formula & functional & remark & calculated Tauc gap [eV] & refractive index at 633 nm \\
\hline
amorphous Al–La–Zn–O (20.9 at.% Al, 14.8 at.% La, 5.3 at.% Zn and 58.9 at.% O) & r²SCAN with HSE06's shift & a learned potential made the glass & 5.345 & 1.855 \\
amorphous Al–La–Hf–O–N (14.7 at.% Al, 14.7 at.% La, 10.4 at.% Hf, 50.5 at.% O and 9.6 at.% N) & r²SCAN with HSE06's shift & a learned potential made the glass & 4.13 & 2.044 \\
amorphous Si73Ca16Al11 oxide & r²SCAN with HSE06's shift & a learned potential made the glass & 6.932 & 1.515 \\